First-principles data

Cs2Rb4Be2O5 (C2/m, No. 12) / r2SCAN meta-GGA / energy separation between the two highest valence bands: 0.01 eV